Calculated properties

BaPt4Cd in F-43m / r2SCAN / lowest zone-center optical phonon frequency (negative if imaginary) 60.09 1/cm
MgRh2PdB in P4/mmm, neutral B vacancy, 30-atom cell / PBEsol / density of states within about 0.4 eV of the Fermi energy 0.881 states/eV per atom
CaIn2P2 in P6_3/mmc, P-site C, in the growth that favours it most / r2SCAN with HSE06 band edges / formation energy with the Fermi level at midgap 1.59 eV
non-crystalline O-Hf-Si-N (18.2 at.% Hf, 18.2 at.% Si and 18.2 at.% N, balance O), interstitial Cu, mean over sites, Fermi level at the valence band's top, against fcc Cu / r2SCAN (remark: the same calculation in HSE06 failed its lab check in oxides; a learned potential made the glass) / ΔHf of the defect, charge state +3 -0.75 eV / ΔHf of the defect, charge state +2 -0.80 eV / ΔHf of the defect, charge state +1 -0.42 eV / ΔHf of the defect, charge state 0 2.27 eV / ΔHf of the defect, charge state -1 4.72 eV
Li8GeO6 in P6_3cm / r2SCAN / mean force-constant self-term for Li 89 N/m / mean force-constant self-term for Ge 615 N/m / mean force-constant self-term for O 206 N/m
Mn5Fe5Si2C2 in Cmcm, 57Fe Mössbauer spectrum / r2SCAN / mean IS (rel. to alpha-iron) 0.13 mm/s
tetragonal scheelite BiVO4 in I41/a, Bi vacancy / r2SCAN with HSE06 band edges / no. of unpaired e⁻ (charge +3) 0.00 / no. of unpaired e⁻ (charge +2) 1 / no. of unpaired e⁻ (charge +1) 0.00 / no. of unpaired e⁻ (charge -3) 0.00
ScAlN2(100) (Pmc2_1) [wurtzite (11-20)]/Sr3As4(010) (Fdd2) stack / r2SCAN+rVV10 / interface separation energy 0.94 J m-2 / shortest nearest-neighbour distance across the interface 2.47 Å / interfacial dipole shift 0.81 eV
TiNb6Rh in Cmmm / r2SCAN / resistivity–mean free path product along the worst axis 11.3 ×10⁻¹⁶ Ω m² / degree of spin polarization of the current 7 %
Ga0.5In0.5As/In0.4375Al0.5625As0.9375Sb0.0625 heterojunction on InP(001) / HSE06 with spin–orbit coupling / ΔEc (In0.4375Al0.5625As0.9375Sb0.0625 relative to Ga0.5In0.5As) 0.540 eV / ΔEv (Ga0.5In0.5As relative to In0.4375Al0.5625As0.9375Sb0.0625) 0.181 eV / calculated band gap of Ga0.5In0.5As 0.652 eV / calculated band gap of In0.4375Al0.5625As0.9375Sb0.0625 1.37 eV
rhombohedral sulfur / r2SCAN+D3(BJ) / median optical transition energy 5.992 eV
B1 strontium oxide / r2SCAN / n(O 2p) per atom summed over filled states 5.4 / centre of gravity of the occupied O 2p states with respect to the top of the valence band -0.75 eV
YLaAl2Si2 in P-3m1 / PBEsol (remark: doubtful) / free-carrier plasma energy in the ab plane 2.659 eV
LaRu2GeAs in I4mm / r2SCAN / density of states at the Fermi level 0.46 per eV per atom
V2WO8 in Cm / HSE06 / calculated smallest direct gap 3.01 eV
amorphous Al2O3 with a TaSi metal gate / r2SCAN (remark: a learned potential made the glass; this method failed a lab check: effective work function on HfO₂) / effective gate work function φm,eff 4.09 eV
PaNiBN in P4/nmm / r2SCAN / optical absorption per unit volume of a small spherical particle in water between 400 and 700 nm 16 μm²/μm³ / optical absorption per unit volume of a small spherical particle in water between 700 and 1350 nm 4.8 μm²/μm³
bilayer with WSi2N4 on top of phosphorene / r2SCAN+rVV10 / interlayer binding energy 19.32 meV Å⁻² / interlayer spacing 3.436 Å / dipole-induced potential step at the interface -0.168 eV
BaAuAl2Si in I4mm / r2SCAN / optical absorption per unit volume of a small spherical particle in water between 400 and 700 nm 12 μm²/μm³ / optical absorption per unit volume of a small spherical particle in water between 700 and 1350 nm 7.3 μm²/μm³
KPbPu2Cl8 in Pmmm / r2SCAN+rVV10 / calculated energy band gap 0.0 eV
Ba4BiPO in I4mm / HSE06 / calculated smallest direct gap 1.11 eV / calculated E_gap with SO coupling 0.69 eV / calculated SOC-corrected minimum direct gap 0.69 eV
CaNiGa6 in P4/mmm / PBEsol / lowest zone-center optical phonon frequency (negative if imaginary) 58.36 1/cm / phonon-limited in-plane resistivity ρab at 300 K 11.50 μΩ cm / ρc (phonon-limited, 300 K) 23.88 μΩ cm / e-ph coupling constant 0.405 / electron MFP at 300 K 10.77 nm
δ-germanium disulfide in I4_1/acd, electrons / HSE06 / largest ratio of power factor to scattering time at 300 K 11 ×10¹⁰ W/(m K² s) / largest ratio of power factor to scattering time at 600 K 22 ×10¹⁰ W/(m K² s) / largest ratio of power factor to scattering time at 900 K 30 ×10¹⁰ W/(m K² s)
MnCrS4 in P-6m2, 1 + 1 superlattice / HSE06+D3(BJ) / maximum spin magnetic moment on a single atom 3.016 μ_B
PtSnO4 in I4_1md / r2SCAN / bulk-to-shear modulus ratio 2.64 / P-wave velocity VP 6.14 km s⁻¹ / shear-wave speed cs 3.08 km s⁻¹ / average elastic wave velocity vm 3.45 km s⁻¹ / T_Debye 455 K / minimum lattice contribution to the thermal conductivity 1.3 W/(m·K)
RbMgBiCl6 in P312, neutral interstitial Li, 27-atom cell, from the pure elements / PBEsol / formation energy -0.5 eV
pentavanadium octasulfide in C2/m / r2SCAN+U and PBEsol+U / frequency ω of the strongest infrared-active mode 292 1/cm / intensity of the strongest IR band 900 km/mol / infrared intensity sum 3786 km/mol / highest polar longitudinal optical phonon frequency 420 1/cm
GaN(110) (F-43m)/BP(110) (F-43m) heterointerface / r2SCAN+rVV10 (remark: this method missed its lab check) / ΔEc (GaN relative to BP) -1.05 eV
Zr2FeAu in P4/mmm / r2SCAN / heat of formation -0.3 eV atom⁻¹
Mn2Ni3Si3 in Cmcm / r2SCAN / heat of formation -0.4 eV atom⁻¹
La3Y2Mg3 in Immm, (001) facet, terminated by LaMg over Mg / r2SCAN / vacuum work function 3.3 eV
NbRu2Al in Fm-3m, +1.6% uniaxial strain along [001] / r2SCAN / density of states within about 0.2 eV of the Fermi energy 0.044 states/eV per atom / strain energy per atom 4.063 meV/atom / uniaxial stress (tension positive) 5.531 GPa